Simulation summary

Crystal, Space group, System, Method, Remark, Result
Cd4Cu4As3P, I4mm, -, DFT-r2SCAN, -, DOS within ~0.4 eV of EF 0.244 states/eV per atom
Co3CuO16P4, "Pm, monoclinic", 300 K, r2SCAN+U, -, frequency ω at which the normalized cumulative κL reaches 50% 69 cm⁻¹; frequency ω at which the normalized cumulative κL reaches 90% 183 cm⁻¹
Al2Ge2Ra3, "Immm, orthorhombic", -, DFT-r2SCAN, -, imaginary part of the dielectric constant due to interband transitions at 0.5 eV 5.0; imaginary part of the dielectric constant due to interband transitions at 0.75 eV 6.8; imaginary part of the dielectric constant due to interband transitions at 1 eV 13; imaginary part of the dielectric constant due to interband transitions at 1.25 eV 12; imaginary part of the dielectric constant due to interband transitions at 1.5 eV 13; imaginary part of the dielectric constant due to interband transitions at 2 eV 15
MgO24Rh3S6, "R3, rhombohedral", -, DFT-HSE06, -, max abs(m) in Rh atomic spheres 0.50 Bohr magnetons
LaO6Pm2Rb3, "C2/m, monoclinic", -, DFT-r2SCAN, -, formation energy from the elements -2.83 eV/atom
CsCuF6Sr, "Imma, orthorhombic", -, r2SCAN shifted to the HSE06 gap, -, lowest photon energy with direct absorption coefficient α_dir ≥ 1 μm⁻¹ 3.63 eV; calculated offset of the absorption onset above the band gap 0.03 eV; lowest photon energy with direct absorption coefficient α_dir ≥ 10 μm⁻¹ 4.26 eV; α at 589 nm (direct transitions only) 0.00 per μm; ideal solar cell efficiency for a 0.5 μm thick absorber with direct absorption only 0.7 %
"Li2Se(110) (Fm-3m)/Pb2ZrTiO6(100) (I4mm) [perovskite (110)] interface, lattice match 2", -, -, r2SCAN+rVV10, -, minimum atom–atom distance between film and substrate 1.86 Å
α-Sn, "Fd-3m, cubic", -, AM05+SOC, -, DOS within ~0.4 eV of EF 0.087 states/eV per atom
AgSe2Y, "P2_12_12_1, orthorhombic", "(001) facet, terminated by Se over YAg, Se and Se", DFT-r2SCAN, -, perpendicular relaxation of the outermost selenium atoms away from the slab's central plane 0.07 Å
Sc4TiN5, C2/m, (31-2) surface, RPBE, "on (31−2), with the saddle 0.26 eV below the gas", RPBE energy barrier for dissociative chemisorption of H2O(g) 0.00 eV
Au4In2La, "I4/mmm, tetragonal", -, DFT-r2SCAN, -, imaginary part of the dielectric constant due to interband transitions at 3 eV 11; imaginary part of the dielectric constant due to interband transitions at 5 eV 5.0
O7TaY3, "P-1, triclinic", -, DFT-r2SCAN, -, hull distance 0.0 meV/atom; E_coh 7.37 eV/atom; density ρ 6.37 g cm⁻³; heat of formation with spin-orbit effects included -3.716 eV/atom